Simulation summary

Crystal  Symmetry  Method  Energy above the convex hull [meV/atom]  Crystal binding energy relative to isolated atoms [eV/atom]  Density [g/cm^3]  Spin-orbit-corrected formation energy per atom [eV/atom]
Tl2CsSF  No. 11  r²SCAN+rVV10  58  3.25  6.53  -1.319
ZrHf3Sr4O12  No. 2  r2SCAN meta-GGA  0.0  6.94  7.08  -3.635
HfCuLiSe3  No. 11  r2SCAN meta-GGA  7  4.42  6.48  -1.184
C18H15F4IrNO  No. 2  r²SCAN+rVV10  295  5.06  2.27  -0.246